Computed values

According to rVV10, orthopyroxene-type manganese metagermanate has a cell volume V (Z = 16) of 1006 Å³. At the r²SCAN level, tetragonal UGeTe [I4/mmm, tetragonal] shows a volume of the conventional unit cell of 307.1 Å³ and a number of atoms in the cell of 12. At the PBE+U level, monoclinic Ba2TiVO6 [C2/c, monoclinic] shows a volume of the conventional unit cell of 525.2 Å³ and a number of atoms in the cell of 40. According to r²SCAN, tetragonal Sc3TiC2 [P-4m2, tetragonal] has a unit cell volume (24 atoms) of 395.0 Å³ and a volume per atom of 16.46 Å³.